Simulation summary

| Formula | Space group | Method | Result |
|---|---|---|---|
| AlNi$_{6}$B$_{2}$ | Immm | r2SCAN | mean Bader charge (Ni) -0.25 e; mean Bader charge (Al) 2.06 e; mean Bader charge (B) -0.29 e |
| RbLiUS3 | Cmcm | r2SCAN+rVV10 | mean Bader charge (Rb) 0.83 e; mean Bader charge (Li) 0.87 e; mean Bader charge (U) 2.11 e; mean Bader charge (S) -1.27 e |
| Tl$_{5}$BrCl$_{4}$ | R$\bar{3}$m | r2SCAN+rVV10 | mean Bader charge (Tl) 0.72 e; mean Bader charge (Br) -0.67 e; mean Bader charge (Cl) -0.73 e |
| C$_{7}$H$_{10}$FO$_{7}$PS | P$\bar{1}$ | r2SCAN+rVV10 | mean Bader charge (C) -0.05 e; mean Bader charge (H) 0.39 e; mean Bader charge (P) 3.65 e; mean Bader charge (O) -1.41 e; mean Bader charge (S) 3.36 e; mean Bader charge (F) -0.69 e |
| HfAg$_{2}$Na$_{2}$Te$_{4}$ | C2/m | r2SCAN+rVV10 | mean Bader charge (Na) 0.86 e; mean Bader charge (Ag) 0.05 e; mean Bader charge (Hf) 1.88 e; mean Bader charge (Te) -0.93 e |
| MnFeP2 | P21/m | r2SCAN | mean Bader charge (Mn) 0.70 e; mean Bader charge (Fe) 0.43 e; mean Bader charge (P) -0.57 e |
| Sr3ZnPdO6 | R-3c | r2SCAN | mean Bader charge (Sr) 1.60 e; mean Bader charge (Zn) 1.27 e; mean Bader charge (Pd) 1.38 e; mean Bader charge (O) -1.24 e |
| Zn$_{7}$Co | Fm$\bar{3}$m | r2SCAN | mean Bader charge (Co) -0.13 e; mean Bader charge (Zn) 0.02 e |
| Sr2CoRhO6 | C2/m | r2SCAN+U | mean Bader charge (Sr) 1.64 e; mean Bader charge (Co) 1.73 e; mean Bader charge (Rh) 1.82 e; mean Bader charge (O) -1.14 e |
| Pt$_{2}$PdSc$_{3}$ | P$\bar{3}$m1 | r2SCAN | mean Bader charge (Sc) 1.66 e; mean Bader charge (Pd) -1.24 e; mean Bader charge (Pt) -1.87 e |
| C$_{9}$H$_{5}$F$_{3}$Hg | P2$_{1}$2$_{1}$2$_{1}$ | r2SCAN+rVV10 | mean Bader charge (Hg) 0.66 e; mean Bader charge (F) -0.67 e |
| AlZn$_{3}$Sc$_{2}$ | P6$_{3}$/mmc | r2SCAN | mean Bader charge (Sc) 1.42 e; mean Bader charge (Zn) -1.01 e; mean Bader charge (Al) 0.20 e |